r²SCAN gives Pd4PtSn (#65) (remark: metallic, and in good metals electrons carry most of the heat) a bulk-to-shear modulus ratio of 3.74, a longitudinal wave speed cL of 4.36 km/s, a transverse speed of sound of 1.94 km/s, an average speed of sound of 2.19 km/s, a Debye temperature (ΘD) of 260 K and a minimum lattice thermal conductivity κ_min of 0.73 W m-1 K-1.
r²SCAN gives SrIrSn2Ge (#107) (remark: metallic, and in good metals electrons carry most of the heat) a bulk-to-shear modulus ratio of 2.34, a longitudinal wave speed cL of 3.84 km/s, a transverse speed of sound of 2.01 km/s, an average speed of sound of 2.24 km/s, a Debye temperature (ΘD) of 232 K and a minimum lattice thermal conductivity κ_min of 0.53 W m-1 K-1.
r2SCAN+U predicts that La2CoO5 (P1) has a bulk-to-shear modulus ratio of 2.17, a longitudinal wave speed cL of 5.13 km/s, a transverse speed of sound of 2.74 km/s, an average speed of sound of 3.06 km/s, a Debye temperature (ΘD) of 367 K and a minimum lattice thermal conductivity κ_min of 0.96 W m-1 K-1.
r²SCAN gives RaSnO3 (Pm-3m) a bulk-to-shear modulus ratio of 1.53, a longitudinal wave speed cL of 5.65 km/s, a transverse speed of sound of 3.34 km/s, an average speed of sound of 3.70 km/s, a Debye temperature (ΘD) of 451 K and a minimum lattice thermal conductivity κ_min of 1.1 W m-1 K-1.